{"compound": "Ag1 Ca1 S4 Ta1", "space_group": "#63", "method": "r²SCAN+rVV10", "NN Ta–S separation [Å]": 2.25, "NN Ag–S separation [Å]": 2.54, "NN Ca–S separation [Å]": 2.80}
{"compound": "Ge2 Sb2 Ti5", "space_group": "#64", "method": "r²SCAN", "NN Ti–Ge separation [Å]": 2.61, "NN Ti–Sb separation [Å]": 2.78}
{"compound": "Ca6 N2 Te3", "space_group": "#139", "method": "r²SCAN+rVV10", "NN Ca–N separation [Å]": 2.21, "NN Ca–Te separation [Å]": 3.21}
{"compound": "Ba1 Li1 Mo1 N3", "space_group": "#63", "method": "r²SCAN", "NN Mo–N separation [Å]": 1.80, "NN Li–N separation [Å]": 2.17, "NN Ba–N separation [Å]": 2.83}
{"compound": "Co2 La3 Mg2", "space_group": "#12", "method": "r²SCAN", "closest Co–Co contact distance [Å]": 2.23, "NN La–Co separation [Å]": 2.86, "NN Mg–Co separation [Å]": 2.91}
{"compound": "beta-Nb2N", "space_group": "#162", "method": "r²SCAN", "NN Nb–N separation [Å]": 2.16}
{"compound": "Sc5HfAu6", "space_group": "Immm", "method": "r²SCAN", "NN Hf–Au separation [Å]": 2.85, "NN Sc–Au separation [Å]": 2.88}
{"compound": "Cd1 Ir1 La1", "space_group": "#63", "method": "r²SCAN", "closest Ir–Ir contact distance [Å]": 2.71, "NN Ir–Cd separation [Å]": 2.80, "NN La–Ir separation [Å]": 2.96}
{"compound": "B1 Ge1 Nd1 O5", "space_group": "#14", "method": "r²SCAN", "NN B–O separation [Å]": 1.40, "NN Ge–O separation [Å]": 1.72, "NN Nd–O separation [Å]": 2.35}
{"compound": "Ba4 Cu6 Ni1 O15 Y2", "space_group": "#8", "method": "r²SCAN+U", "NN Cu–O separation [Å]": 1.82, "NN Ni–O separation [Å]": 1.92, "NN Y–O separation [Å]": 2.36, "NN Ba–O separation [Å]": 2.73}
{"compound": "Ge1 S4 Yb2", "space_group": "#11", "method": "r²SCAN", "NN Ge–S separation [Å]": 2.21, "NN Yb–S separation [Å]": 2.78}
{"compound": "Ag1 Au1 Cs4 I2", "space_group": "#10", "method": "r²SCAN+rVV10", "NN Cs–Au separation [Å]": 3.66, "NN Cs–Ag separation [Å]": 3.71, "NN Cs–I separation [Å]": 3.79}
{"compound": "Au1 Ca1 Zn11", "space_group": "#12", "method": "r²SCAN", "closest Zn–Zn contact distance [Å]": 2.55, "NN Au–Zn separation [Å]": 2.59, "NN Ca–Zn separation [Å]": 3.17}
{"compound": "Cu1 Mn2 Sn2", "space_group": "#51", "method": "r²SCAN", "NN Mn–Sn separation [Å]": 2.62, "closest Cu–Cu contact distance [Å]": 2.70}
{"compound": "Ag1 Ba8 Ge2", "space_group": "#12", "method": "r²SCAN", "NN Ba–Ge separation [Å]": 3.30, "NN Ba–Ag separation [Å]": 3.41}
{"compound": "ordered KSbTe1.5S0.5", "space_group": "#1", "method": "r²SCAN+rVV10", "NN Sb–S separation [Å]": 2.40, "NN Sb–Te separation [Å]": 2.80, "NN K–S separation [Å]": 3.20}